DFT results

Within PET-OMAD-S (machine-learned potential), Ti2TaC2N in P-3m1 is found to have a B_0 of 267 GPa.
Cs₂FeBr₆ in Fm3̄m was studied in r²SCAN+rVV10, where its theoretical density equals 4.60 g/cm3, its formation energy with respect to competing phases equals 44 meV atom⁻¹, its cohesive energy (E_coh) equals 2.97 eV atom⁻¹ and its density of states at the Fermi level equals 0.47 per eV per atom.